half-Heusler YNiBi (110) (top layer YNiBi, then YNiBi, from the bulk band edges) was studied in r²SCAN, where its surface IP equals 3.6 eV. Within r²SCAN, SrMg2Al2N4 (Cm) (at 600 K) is found to have a lattice thermal conductivity along the a axis of 5.2 W m⁻¹ K⁻¹, a lattice thermal conductivity κl in the b direction of 8.8 W m⁻¹ K⁻¹ and a lattice thermal conductivity along the c axis of 5.1 W m⁻¹ K⁻¹.